DFT results

r²SCAN+rVV10 run on TaInSe4 (space group C2/m) finished: absorption of a small sphere in water (400 to 700 nm) = 18 μm²/μm³, absorption of a small sphere in water (700 to 1350 nm) = 3.0 μm²/μm³
r²SCAN run on Rh6Ti2B (space group Fm-3m) finished: absorption of a small sphere in water (400 to 700 nm) = 5.9 μm²/μm³, absorption of a small sphere in water (700 to 1350 nm) = 3.4 μm²/μm³
r²SCAN run on Al3Zn3Sc2 (space group Amm2) finished: absorption of a small sphere in water (400 to 700 nm) = 15 μm²/μm³, absorption of a small sphere in water (700 to 1350 nm) = 4.4 μm²/μm³
r²SCAN run on Al15Ga3Cu2La5 (space group I4mm) finished: absorption of a small sphere in water (400 to 700 nm) = 12 μm²/μm³, absorption of a small sphere in water (700 to 1350 nm) = 4.2 μm²/μm³
r²SCAN run on Al2ZnAg3 (space group Pmmn) finished: absorption of a small sphere in water (400 to 700 nm) = 11 μm²/μm³, absorption of a small sphere in water (700 to 1350 nm) = 4.1 μm²/μm³
r²SCAN run on FeMg2Sc2 (space group I4/mmm) finished: absorption of a small sphere in water (400 to 700 nm) = 19 μm²/μm³, absorption of a small sphere in water (700 to 1350 nm) = 4.8 μm²/μm³
r²SCAN run on Sc6AsS5 (space group C2/m) finished: absorption of a small sphere in water (400 to 700 nm) = 35 μm²/μm³, absorption of a small sphere in water (700 to 1350 nm) = 9.5 μm²/μm³
r²SCAN run on Pt3Pd4Mg2 (space group C2/m) finished: absorption of a small sphere in water (400 to 700 nm) = 14 μm²/μm³, absorption of a small sphere in water (700 to 1350 nm) = 3.7 μm²/μm³
r²SCAN run on Zn3Ag2Gd (space group P6/mmm) finished: absorption of a small sphere in water (400 to 700 nm) = 25 μm²/μm³, absorption of a small sphere in water (700 to 1350 nm) = 4.7 μm²/μm³
r²SCAN run on IrRh2MgB (space group P4/mmm) finished: absorption of a small sphere in water (400 to 700 nm) = 13 μm²/μm³, absorption of a small sphere in water (700 to 1350 nm) = 5.6 μm²/μm³